Crystal, Symmetry, Method, Remark, Result
Na2SbO3F, I4mm, AM05, -, cell volume 186.3 Å³; number of formula units Z 2
AgCuIn4, I422, PET-OMAD-S (machine-learned potential), -, unit cell volume (Z = 2) 246.0 Å³
PtB2SiO6, R-3, AM05, -, unit cell volume (hexagonal axes) 266.9 Å³; number of atoms in the cell 30
Fe3Ge, Pm-3m, PET-OMat-S (machine-learned potential), -, volume of the conventional unit cell (4 atoms) 47.96 Å³; volume per atom 11.99 Å³
KMnO2, C2/m, r²SCANh, -, unit cell volume 103.7 Å³; number of formula units Z 2
NbMo2, Fmmm, DFT (PBEsol), -, unit cell volume 191.1 Å³; number of formula units Z 4
Sr6Ca2N4Se, R3m, PET-MAD-S 1.6 (machine-learned potential), -, unit cell volume (hexagonal axes) 1037 Å³; number of atoms in the cell 39
L12-ordered CoPd3, -, DFT (PBE), -, cell volume 57.66 Å³; number of atoms in the cell 4
WFe4, I4/mmm, TM, -, unit cell volume (Z = 2) 120.8 Å³
face-centered cubic platinum, -, vdW-DF3-opt2, -, unit cell volume 61.48 Å³; number of atoms in the cell 4; volume per atom 15.37 Å³
ordered Hf0.8Zr0.2C, I4/m, DFT (r2SCAN), -, unit cell volume (20 atoms) 252.2 Å³; volume per atom 12.61 Å³
Rb2TeO4 (rubidium tellurate), C2/m, DFT (r2SCAN), -, unit cell volume (28 atoms) 585.2 Å³
Na2MnSi2O6, Pnnm, r²SCAN+U, -, cell volume V (66 atoms) 782.1 Å³
Mg3MoO6, R3, hybrid DFT (HSE06), -, unit cell volume (hexagonal axes) 313.2 Å³; number of formula units Z 3
DyNbO4, I41/a, DFT (r2SCAN), -, cell volume (Z = 4) 295.4 Å³; volume per atom 12.31 Å³
NiCu3, Pm-3m, DFT (PBE), -, volume of the unit cell 46.56 Å³; number of formula units Z 1
hcp iron, P63/mmc, DFT (PBE), -, volume of the unit cell 20.49 Å³; number of atoms in the cell 2
Bi2S3 (bismuth(III) sulfide), P21/m, DFT (PBEsol), -, conventional cell volume (10 atoms) 280.9 Å³
NiRe2O8, P-3m1, r²SCAN+rVV10, -, unit cell volume 164.9 Å³; number of atoms in the cell 11
KRbTiF4Cl2, Cm, optB86b-vdW, doubtful: it relaxed to a cell whose proportions differ from the given one's by over 8%, unit cell volume 353.9 Å³; number of atoms in the cell 18
Zr4CoGa, P4/mcc, PET-OMat-S (machine-learned potential), -, volume of the conventional unit cell (Z = 2) 233.5 Å³; volume per atom 19.46 Å³
Hf4AsPTe4, C2/m, HSE06+D3(BJ), -, cell volume V (Z = 2) 469.1 Å³
β-cobalt, -, DFT (PBE), -, cell volume (4 atoms) 43.82 Å³
CaCuS2, P4/mmm, WC, -, cell volume (4 atoms) 77.12 Å³
LaLu15O16Se8, Cm, r²SCANh, -, cell volume V (Z = 2) 1318 Å³
Ti4C3, R-3m, DFT (PBEsol), -, volume of the unit cell (hexagonal axes) 236.2 Å³; number of formula units Z 3
Y2GaSb4, P-4m2, PET-OMAD-S (machine-learned potential), -, volume of the unit cell (7 atoms) 181.8 Å³
BaCu2Se2, I4/mmm, DFT (r2SCAN), -, unit cell volume 215.2 Å³; number of formula units Z 2
C9H5N, P-1, r²SCAN+D3(BJ), -, volume of the conventional unit cell (Z = 2) 324.9 Å³
Ag4Cu, C2/c, DFT (r2SCAN), -, unit cell volume 323.9 Å³; number of formula units Z 4
Ti6Ru4CuRh, I4/mmm, DFT (PBEsol), -, unit cell volume (Z = 2) 339.5 Å³; volume per atom 14.15 Å³
MgAu2Ga, P63/mmc, PET-OMat-S (machine-learned potential), -, unit cell volume 149.3 Å³; number of formula units Z 2